HSE06 with spin–orbit coupling run on tetragonal Al2CuAgS4 (I-42m, No. 121), hole transport finished: 600 K Seebeck coefficient when doped to 1e+18 carriers per cubic centimeter = 702 μV K⁻¹, 600 K Seebeck coefficient when doped to 1e+19 carriers per cubic centimeter = 504 μV K⁻¹, 600 K Seebeck coefficient when doped to 1e+20 carriers per cubic centimeter = 310 μV K⁻¹, 600 K Seebeck coefficient when doped to 1e+21 carriers per cubic centimeter = 151 μV K⁻¹